Computed values

With EAM (force field), we obtain for Ti2Pt6CuAg3 (Cm) (remark: doubtful: it relaxed to a cell whose proportions differ from the given one's by over 8%) a unit cell volume (24 atoms) of 364.5 Å³ and a volume per atom of 15.19 Å³.
With DFT (r2SCAN), we obtain for ErMoB3 (P21/m) a unit cell volume (Z = 2) of 113.0 Å³.
With r2SCAN+D3(BJ), we obtain for Ba3Sr2CaPd3Ag3 (C2) a volume of the unit cell (Z = 2) of 712.9 Å³.
With DFT-PBEsol, we obtain for LaPdCuGa (R3m) a cell volume V (hexagonal axes, 12 atoms) of 235.5 Å³.